First-principles data

C16H20O [P-1] | r2SCAN+rVV10 | H–O nearest-neighbor distance: 0.97 Å | C–H nearest-neighbor distance: 1.08 Å | shortest C–C distance: 1.33 Å | C–O nearest-neighbor distance: 1.43 Å
CaPdAl2 [Cmcm] | DFT-r2SCAN | Pd–Al nearest-neighbor distance: 2.55 Å | Ca–Pd nearest-neighbor distance: 2.86 Å
Tl3BBr6 [Cmc2_1] | r2SCAN+rVV10 | B–Br nearest-neighbor distance: 2.01 Å | Tl–Br nearest-neighbor distance: 2.98 Å
SrCa3Ni [Pmn2_1] | r2SCAN+rVV10 | Ca–Ni nearest-neighbor distance: 2.71 Å | Sr–Ni nearest-neighbor distance: 2.89 Å
Hf2TiPd4As4 [Pm] | DFT-r2SCAN | Pd–As nearest-neighbor distance: 2.46 Å | Hf–As nearest-neighbor distance: 2.63 Å | Ti–As nearest-neighbor distance: 2.68 Å
Ag(O2)F [P2_1] | r2SCAN+rVV10 | shortest O–O distance: 1.25 Å | Ag–F nearest-neighbor distance: 2.21 Å
KPu2Cl7 [Cmmm] | r2SCAN+rVV10 | Pu–Cl nearest-neighbor distance: 2.70 Å | K–Cl nearest-neighbor distance: 3.66 Å
Ca3Cd4ZnO8 [C2/m] | DFT-r2SCAN | Zn–O nearest-neighbor distance: 2.17 Å | Cd–O nearest-neighbor distance: 2.25 Å | Ca–O nearest-neighbor distance: 2.33 Å
Y3RuSi3 [C2/m] | DFT-r2SCAN | Ru–Si nearest-neighbor distance: 2.39 Å | shortest Si–Si distance: 2.49 Å | Y–Si nearest-neighbor distance: 2.91 Å
Sr2RhCu3As4 [P-4m2] | DFT-r2SCAN | Cu–As nearest-neighbor distance: 2.47 Å | Rh–As nearest-neighbor distance: 2.51 Å | Sr–As nearest-neighbor distance: 3.27 Å
C5H11NO [P2_1/c] | r2SCAN+rVV10 | H–N nearest-neighbor distance: 1.02 Å | C–H nearest-neighbor distance: 1.09 Å | C–O nearest-neighbor distance: 1.25 Å
La6RhIn2 [P-62m] | DFT-r2SCAN | La–Rh nearest-neighbor distance: 2.93 Å | La–In nearest-neighbor distance: 3.42 Å
MgFeAl4 [Pmma] | DFT-r2SCAN | Fe–Al nearest-neighbor distance: 2.41 Å | Mg–Fe nearest-neighbor distance: 2.73 Å
BaMg11Ag [C2/m] | DFT-r2SCAN | Mg–Ag nearest-neighbor distance: 2.88 Å | shortest Mg–Mg distance: 2.90 Å | Ba–Mg nearest-neighbor distance: 3.71 Å
ZrTaMo2 [Imm2] | DFT-r2SCAN | shortest Mo–Mo distance: 2.70 Å | Zr–Mo nearest-neighbor distance: 2.81 Å | Ta–Mo nearest-neighbor distance: 2.82 Å
Ti4NbCo5 [P4/mmm] | DFT-r2SCAN | Ti–Co nearest-neighbor distance: 2.57 Å | Nb–Co nearest-neighbor distance: 2.67 Å